DFT results

Crystal; Symmetry; Theory; Remark; Magnetic moment [μB/formula unit]
orthorhombic gadolinium chromium boride (GdCrB4); Pbam; r2SCAN; the magnetic order is undecided; 0.00
D03 triiron aluminide; -; r2SCAN; -; 7.48